Simulation summary

interface between Nb3Ge and α-Ga2O3(11-20) by r²SCAN → interfacial energy -2.08 J/m²
Na3Yb2CrO6 in C2/m by r²SCAN+U → shortest Cr–O distance 2.06 Å, shortest Yb–O distance 2.22 Å, shortest Na–O distance 2.37 Å
potassium bismuth sulfide in R-3m, #166, mobile electrons by r²SCAN + SOC (remark: The undoped crystal's own electrons and holes change the coefficient by 10 μV/K or more up to 10¹⁸ per cm³ at 900 K, and the second set's often at heavier doping and lower temperature too. Those values hang on the gap, and on giving electrons and holes the same relaxation time. r2SCAN usually makes a gap too narrow. HSE06 gives these bands a gap of 1.54 eV) → maximum S²σ/τ at 300 K 4.2 ×10¹⁰ W/(m K² s), maximum S²σ/τ at 600 K 11 ×10¹⁰ W/(m K² s), maximum S²σ/τ at 900 K 17 ×10¹⁰ W/(m K² s)
LiPa3O8 in Pm-3m, #221 by HSE06 → net magnetization 0.00 μB/atom
Sr3Ni4Sn4 in I-43m, #217 by r²SCAN → mean atoms-in-molecules (AIM) charge on Sr 1.31 e, mean atoms-in-molecules (AIM) charge on Ni -0.43 e, mean atoms-in-molecules (AIM) charge on Sn -0.55 e
Cs2Co3(N3)8 in P21/c, #14 by r²SCAN → DOS effective mass m_d* of the conduction band 21 m_0, CB effective density of states at 300 K 2.4e+21 cm^-3, CB1–CB2 separation within the CBM spin channel 0.02 eV, hole effective mass m_h* 46 m_0, m*_DOS,h 11 m_0, effective density of states for holes at T = 300 K 8.7e+20 cm^-3
GaAlSe3 in Cc, #9, hole-type charge carriers by HSE06 + SOC → maximum S²σ/τ at 300 K 12 ×10¹⁰ W/(m K² s), maximum S²σ/τ at 600 K 23 ×10¹⁰ W/(m K² s), maximum S²σ/τ at 900 K 30 ×10¹⁰ W/(m K² s)
AgMn2Cl8 in P-1, #2 by r²SCAN+U+rVV10 → mean atomic volume 23.7 A^3/atom
CuGaI3Cl in P1 by r²SCAN+rVV10 → shortest Ga–Cl distance 2.24 Å, shortest Cu–Cl distance 2.35 Å, shortest Ga–I distance 2.56 Å
KCrCl2F in P4/mmm, #123 by r²SCAN+U → electric field gradient (EFG) V_zz at potassium nuclei 0.39 ×10²¹ V/m², asymmetry parameter of the electric field gradient at K 0.00, absolute value of eQV_zz/h at the potassium nucleus 0.562 MHz, maximum potassium nuclear quadrupole resonance (NQR) frequency 0.281 MHz, electric field gradient (EFG) V_zz at chromium nuclei 6.74 ×10²¹ V/m², asymmetry parameter of the electric field gradient at Cr 0.00
ordered Sn0.125Ge0.8125Si0.0625 in P3m1, #156, +1.8% shear strain between [0001] and [11-20] by PBEsol → calculated band-gap energy 0.00 eV
Sc5Zn2Sb in I4/mcm, #140 by r²SCAN → spectral width of the indefinite-permittivity range 0.00 eV, mean imaginary part of the interband dielectric function from 800 to 2500 nm 40
P2Se in P21/m, #11, +1.5% biaxial strain in the (001) plane by r²SCAN+D3(BJ) (remark: without LO-TO splitting) → highest Γ-point phonon frequency 454 cm-1
P-1 HfZrO4(001) [baddeleyite (001)] on Fm-3m SrO(100) by r²SCAN+rVV10 → work of interfacial separation 1.63 J/m², shortest interfacial contact distance 2.12 Å, interfacial dipole shift 2.98 eV
TiCu2Au2 in C2/m, #12 by r²SCAN → imaginary dielectric function ε_2 (interband only) at 3 eV 24, imaginary dielectric function ε_2 (interband only) at 5 eV 6.2
Ge2Te3 in P-31m, at 300 K by r²SCAN+rVV10 → lattice thermal conductivity along the a axis 2.4 W/(m·K), κ_ph ∥ b 2.4 W/(m·K), c-axis lattice thermal conductivity 0.95 W/(m·K)
ordered ZnSe0.5S0.5 in R3m, #160 by r²SCAN (remark: signs depend on the cell's orientation) → d33 (SHG) 18.3 pm/V, d22 (SHG) -12.4 pm/V, d31 (SHG) -8.48 pm/V
C9H11BrN2O4 in P21, #4 by r²SCAN+rVV10 → DOS effective mass m_d* of the conduction band 7.4 m_0, CB effective density of states at 300 K 5e+20 cm^-3, CB1–CB2 separation 0.00 eV, hole effective mass m_h* 18 m_0, m*_DOS,h 12 m_0, effective density of states for holes at T = 300 K 1.1e+21 cm^-3
Mg2VO2(BO3) in Pbam, #55 by HSE06 → magnitude of the largest V magnetic moment within atomic spheres 1.53 μB
calcium magnesium pyrophosphate in P-1, #2, mobile electrons by HSE06 + SOC → S at carrier concentration 1e+18 cm⁻³ and T = 900 K -546 μV K⁻¹, S at carrier concentration 1e+19 cm⁻³ and T = 900 K -349 μV K⁻¹, S at carrier concentration 1e+20 cm⁻³ and T = 900 K -164 μV K⁻¹
RhNiP in P4/nmm, #129 by PBEsol → mean atomic volume 11.7 A^3/atom
Ge(SeO3)2 in P21/c, Ge vacancy by r²SCAN with HSE06 band edges → number of unpaired electrons in the -3 charge state 1, number of unpaired electrons in the -4 charge state 0.00
VAu4 in I4/m, #87 by r²SCAN (remark: metallic, and in good metals electrons carry most of the heat) → κ_e at 300 K (Wiedemann–Franz, PBEsol) 15 W/(m·K), B/G 3.71, compressional wave velocity 3.48 km/s, shear sound velocity 1.55 km/s, Debye-averaged speed of sound 1.75 km/s, θ_Debye 202 K, minimum lattice thermal conductivity 0.55 W/(m·K)
(010) R-niobium(V) oxide surface, 9.6 Å film by MACE-MPA-0 (machine-learned potential) → γ_surf 0.75 J/m²
Pt2Zn in I4/mmm by r²SCAN → optical absorption per unit volume of a small spherical particle in water between 400 and 700 nm 19 μm²/μm³, optical absorption per unit volume of a small spherical particle in water between 700 and 1350 nm 4.2 μm²/μm³
LaTe(100) (Fm-3m)/Cu2ZnGeS4(001) (I-42m) stack by r²SCAN+rVV10 with HSE06 band edges (remark: this method failed a lab check: a barrier's change between two metals on one substrate) → Schottky barrier height for electrons 0.710 eV, Schottky barrier height for holes 0.952 eV
Li2CdGeS3Se in Cm, #8 by HSEsol (remark: doubtful) → directionally averaged hole effective mass (harmonic mean) 0.636 m_0
BaCu2O2 in I41/amd, #141, rhodium at the copper position (RhCu), 1 in 12 by vdW-DF2 (remark: doubtful: it includes the strain energy of another functional's geometry) → energy of substitution 1.53 eV
scandium digermanide in Cmcm, #63, +1% biaxial strain in the (001) plane by PBEsol → lowest zone-center optical phonon frequency (negative if imaginary) 84.01 cm-1
CoPt3 in Cmmm, #65 by r²SCAN → real permittivity ε′ at 633 nm -16, absorptive part ε_2 of the complex permittivity for 633 nm light 25
HfZrCuNiSn4 in Pmm2, #25 by r²SCAN → electronic DOS in a window of about ±0.2 eV centered on the Fermi energy 0.514 states/eV per atom
LuGaO3 in P63cm, #185 by r²SCAN + SOC → spin splitting of the valence band 0.00 meV, SOC-induced conduction-band spin splitting 0.00 meV